Compound & Symmetry & System & Functional & Remark & Result \\
\hline
Bi2K2RbCs3 & P3m1 & at a temperature of 300 K & r2SCAN+rVV10 & - & median mean free path of heat carriers 10 nm; thermal-conductivity-weighted median phonon group velocity 1.1 km s⁻¹; median phonon lifetime (heat-carrying modes) 8.4 ps \\
AgYSi & P-62m & electrons as charge carriers & r2SCAN with spin–orbit coupling & The undoped crystal's own electrons and holes change the coefficient by 10 μV/K or more up to 10²⁰ per cm³ at 300 K, up to 10²¹ at 600 K and up to 10²¹ at 900 K, and the second set's often at heavier doping and lower temperature too. Those values hang on the overlap, and on giving electrons and holes the same relaxation time. r2SCAN can close a real gap. HSE06 gives these bands no gap & Seebeck coefficient at 900 K and a carrier concentration of 1e+18 cm⁻³ -5 μV/K; Seebeck coefficient at 900 K and a carrier concentration of 1e+19 cm⁻³ -6 μV/K; Seebeck coefficient at 900 K and a carrier concentration of 1e+20 cm⁻³ -12 μV/K; Seebeck coefficient at 900 K and a carrier concentration of 1e+21 cm⁻³ -38 μV/K \\